Simulation summary

HSE06, as a correction to r2SCAN+rVV10 gives a PbMgF6(01-12) slab (R-3) a surface IP (HSE06) of 12.30 eV and a HSE06 electron affinity of the most stable surface of 6.87 eV. HSE06, as a correction to r2SCAN+rVV10 gives the (001) face of strontium gallium tantalate (Sr2GaTaO6) (I4/m) (remark: from the mean of two faces 2.2 eV apart; about 1.9 eV more on a face of like energy) a surface IP (HSE06) of 6.04 eV and a surface EA (HSE06) of 0.32 eV. HSE06, as a correction to r2SCAN+rVV10 predicts that a Ho2Mn2O7 pyrochlore(110) slab (remark: 4f levels left out) has a surface IP (HSE06) of 7.05 eV and a surface EA (HSE06) of 4.29 eV. HSE06, as a correction to r2SCAN+rVV10 gives a Sr2DyRuO6(11-1) slab (C2/m) (remark: from the mean of two faces 1.0 eV apart; about 1.5 eV more on a face of like energy; 4f levels left out) a surface IP (HSE06) of 5.16 eV and a surface EA (HSE06) of 2.79 eV. HSE06, as a correction to r2SCAN+rVV10 predicts that a wurtzite magnesium telluride(10-10) slab has a surface IP (HSE06) of 6.43 eV and a HSE06 electron affinity of the most stable surface of 3.05 eV. HSE06, as a correction to r2SCAN+rVV10 gives the (20-3) surface of Cu2ZnSiSe2S2 (P1) a surface IP (HSE06) of 6.03 eV and a surface EA (HSE06) of 3.59 eV.